MgPd2Pt in P4/mmm, No. 123 | r2SCAN | elastic modulus c11: 201 GPa | elastic modulus c12: 131 GPa | elastic modulus c13: 149 GPa | elastic modulus c33: 203 GPa | elastic modulus c44: 75.2 GPa | elastic modulus c66: 62.6 GPa
Y2MgAg6 in C2/m, No. 12 | r2SCAN | enthalpy of formation: -0.2 eV atom⁻¹
YMg5Pt in Cmcm | r2SCAN | Bader partial charge averaged over Y sites: 1.54 e | Bader partial charge averaged over Mg sites: 0.52 e | Bader partial charge averaged over Pt sites: -4.13 e
PtWO4 in Pnma, No. 62 | r²SCAN+U | volume per atom: 17 A^3/atom
BaIr2Ga2 in I4/mmm, No. 139 | r2SCAN | EFG tensor eigenvalue V_zz for Ba: -16.9 ×10²¹ V/m² | EFG asymmetry (Ba): 0.00 | magnitude of the Ba quadrupole coupling constant: 96.6 MHz | frequency of the uppermost Ba NQR line: 48.3 MHz | EFG tensor eigenvalue V_zz for Ga: 3.75 ×10²¹ V/m² | EFG asymmetry (Ga): 0.00
UO2(OH)2 in Cmce, No. 64, holes | r²SCAN+SOC | maximum power factor divided by relaxation time at 300 K: 7.7 ×10¹⁰ W/(m K² s) | maximum power factor divided by relaxation time at 600 K: 24 ×10¹⁰ W/(m K² s) | maximum power factor divided by relaxation time at 900 K: 36 ×10¹⁰ W/(m K² s)
ZrCdMg2 in P4/mmm, No. 123 | HSE06 | minimum optical phonon frequency ω_min at the Γ point (imaginary modes negative): 119.8 cm^-1
Ti3VAl2C2 in P-3m1, No. 164, P atom occupying a C lattice site (site 3 of 3), 8.33% P | r2SCAN | density of electronic states g(E) within roughly 0.4 eV on either side of the Fermi level: 0.464 states/eV per atom
colquiriite-type LiCaNiF6 | r²SCAN+U | EFG tensor eigenvalue V_zz for Li: -0.011 ×10²¹ V/m² | EFG asymmetry (Li): 0.00 | magnitude of the Li quadrupole coupling constant: 0.010 MHz | frequency of the uppermost Li NQR line: 0.005 MHz | EFG tensor eigenvalue V_zz for Ca: -1.11 ×10²¹ V/m² | EFG asymmetry (Ca): 0.00
bcc Mo(111)/cubic CeO2(111) contact | r²SCAN+rVV10 with HSE06 band edges (remark: this method failed a lab check: a barrier's change between two metals on one substrate) | φ_Bn: 0.74 eV | φ_Bp: 2.74 eV
Ta2N3F in C2/m, No. 12 | r2SCAN | enthalpy of formation: -1.7 eV atom⁻¹
SrPd2AsP3 in Imm2, No. 44, +1.6% biaxial strain in the (010) plane, other dimensions held | HSE12s | E_strained − E_unstrained: 6.956 meV/atom | average of the two in-plane principal stresses (tension taken as positive): 3.288 GPa